DFT-r2SCAN predicts that Tl3SI (P4mm) has a unit cell volume of 186.1 Å³ and a number of formula units Z of 1.